DFT results

rhombohedral KLaIn2Br6 in R3 was studied in r²SCAN, where its volume of the conventional unit cell (hexagonal axes, 30 atoms) equals 1202 Å³.

orthorhombic GeH3F in Cmc21 was studied in r2SCAN+rVV10, where its volume of the conventional unit cell equals 256.6 Å³ and its number of formula units Z equals 4.

Bi2S2Se in Immm was studied in LDA, where its volume of the conventional unit cell equals 285.6 Å³, its number of atoms in the cell equals 10 and its volume per atom equals 28.56 Å³.

Within HSE06, triclinic AgZnVSO3 in P1 is found to have a volume of the conventional unit cell (7 atoms) of 123.7 Å³.

trigonal Li2Ta2SeS3 in P3m1 was studied in LDA, where its volume of the conventional unit cell equals 123.0 Å³ and its number of formula units Z equals 1.

SnW4S3Se7 in P3m1 was studied in LDA, where its volume of the conventional unit cell (15 atoms) equals 297.3 Å³.

Within PBEsol, cubic TaNbVW in F-43m is found to have a volume of the conventional unit cell (Z = 4) of 255.5 Å³.

Within MACE-MPA-0 (machine-learned potential), tetragonal Pb2NbSnO6 in P4/mmm is found to have a volume of the conventional unit cell of 140.3 Å³ and a number of formula units Z of 1.

Within PBEsol, stannite copper manganese tin sulfide is found to have a volume of the conventional unit cell (Z = 2) of 313.1 Å³.

monoclinic Sc2NiPtSb2 in Pm was studied in r²SCAN, where its volume of the conventional unit cell equals 482.4 Å³ and its number of atoms in the cell equals 24.

Within r2SCAN+rVV10, orthorhombic C19H20O in Cmc21 is found to have a volume of the conventional unit cell (Z = 4) of 1426 Å³.

Within PBEsol, monoclinic ScInGe2O7 in C2 is found to have a volume of the conventional unit cell (Z = 2) of 279.7 Å³.

Within PBEsol, tetragonal Ti8W in I4/mmm is found to have a volume of the conventional unit cell of 295.5 Å³ and a number of atoms in the cell of 18.

Within r²SCAN, Ti2Mn2AlGa3 in I4mm (remark: doubtful) is found to have a volume of the conventional unit cell (16 atoms) of 237.2 Å³.

Within WC, hexagonal indium(III) nitride is found to have a volume of the conventional unit cell of 61.71 Å³ and a number of formula units Z of 2.

Within r2SCAN+U+rVV10, cubic MnGeF6 in Fm-3m is found to have a volume of the conventional unit cell of 470.7 Å³ and a number of formula units Z of 4.

Within r2SCAN+D4, hexagonal AsBr3Cl2 in P63/mmc is found to have a volume of the conventional unit cell (Z = 2) of 378.2 Å³ and a volume per atom of 31.52 Å³.

Within PBEsol, orthorhombic gallium(II) sulfide in Pnnm is found to have a volume of the conventional unit cell (Z = 4) of 175.9 Å³ and a volume per atom of 21.99 Å³.

triclinic LiMnOs3 in P-1 was studied in r²SCAN, where its volume of the conventional unit cell (Z = 8) equals 580.4 Å³.

Within PET-MAD-S 1.6 (machine-learned potential), tetragonal Hf5Au3 in P4/mmm is found to have a volume of the conventional unit cell of 160.0 Å³, a number of formula units Z of 1 and a volume per atom of 20.01 Å³.

Within PBEsol, monoclinic NaRuO3 in P21/m is found to have a volume of the conventional unit cell of 118.8 Å³ and a number of formula units Z of 2.

Within r²SCAN, orthorhombic TlCu2Br3 in Cmcm is found to have a volume of the conventional unit cell (Z = 4) of 653.8 Å³ and a volume per atom of 27.24 Å³.

Within PBEsol, MgSnO3 in Cmcm is found to have a volume of the conventional unit cell (Z = 4) of 217.2 Å³.

monoclinic Rb2Cd2OSe2 in C2/m was studied in SevenNet-l3i5 (machine-learned potential), where its volume of the conventional unit cell equals 402.5 Å³ and its number of atoms in the cell equals 14.

hexagonal close-packed osmium was studied in vdW-DF3-opt2, where its volume of the conventional unit cell (2 atoms) equals 28.22 Å³.

orthorhombic Al5N2P3 in Imm2 was studied in PBEsol, where its volume of the conventional unit cell (20 atoms) equals 314.0 Å³ and its volume per atom equals 15.70 Å³.

Within PBE, hexagonal ScFe6Sn6 in P6/mmm is found to have a volume of the conventional unit cell of 222.3 Å³ and a number of atoms in the cell of 13.

Li2MgZnN2 in R3m was studied in PET-MAD-S 1.6+D3(BJ) (machine-learned potential), where its volume of the conventional unit cell (hexagonal axes) equals 173.4 Å³, its number of formula units Z equals 3 and its volume per atom equals 9.631 Å³.

Within r2SCAN+rVV10, Rb2BeSe2 in Ibam is found to have a volume of the conventional unit cell (Z = 4) of 576.6 Å³.

Within PBEsol, cubic Cs3LuBr6 in Fm-3m is found to have a volume of the conventional unit cell (Z = 4) of 1760 Å³.

Mg2Si in Fm-3m was studied in r²SCAN, where its volume of the conventional unit cell (Z = 4) equals 253.4 Å³.

orthorhombic NbWS4 in Amm2 was studied in rVV10, where its volume of the conventional unit cell equals 232.4 Å³ and its number of atoms in the cell equals 12.